Within PBE+D3(BJ), TaMo3S8 in P-6m2 is found to have a volume of the unit cell (Z = 1) of 211.5 Å³ and a volume per atom of 17.63 Å³.
AlGaO3 in R3c was studied in GGA-PBE, where its volume of the unit cell (hexagonal axes) equals 281.5 Å³ and its number of atoms in the cell equals 30.
Within r²SCAN, SnMnAg2S4 in I-42m is found to have a volume of the unit cell (16 atoms) of 377.3 Å³ and a volume per atom of 23.58 Å³.
Within r²SCAN, Nb2TaB6 in P6/mmm is found to have a volume of the unit cell of 82.71 Å³, a number of formula units Z of 1 and a volume per atom of 9.190 Å³.
Cd2Na3Cl7 in I4/mmm was studied in SevenNet-0 (machine-learned potential), where its volume of the unit cell (24 atoms) equals 664.7 Å³ and its volume per atom equals 27.69 Å³.
Cs2CuAuI6 in I4/mmm was studied in HSE, where its volume of the unit cell equals 865.7 Å³ and its number of atoms in the cell equals 20.
Within r²SCAN, Mn2Ba2Sb2O in P63/mmc (remark: not the ground state) is found to have a volume of the unit cell of 390.6 Å³ and a number of formula units Z of 2.
SnCd2Cu4SiS2Se6 in Cm was studied in HSE, where its volume of the unit cell equals 733.2 Å³, its number of atoms in the cell equals 32 and its volume per atom equals 22.91 Å³.
PdZnF5 in C2/c was studied in r²SCAN, where its volume of the unit cell equals 384.2 Å³ and its number of formula units Z equals 4.
Within HSE06+D3, chalcopyrite CuBTe2 is found to have a volume of the unit cell of 331.4 Å³, a number of formula units Z of 4 and a volume per atom of 20.71 Å³.
Within LDA, PtAgCs2Cl5 in P4/mmm is found to have a volume of the unit cell of 242.4 Å³, a number of formula units Z of 1 and a volume per atom of 26.93 Å³.
CeMoO4Cl in C2/m was studied in r²SCAN, where its volume of the unit cell (28 atoms) equals 534.0 Å³ and its volume per atom equals 19.07 Å³.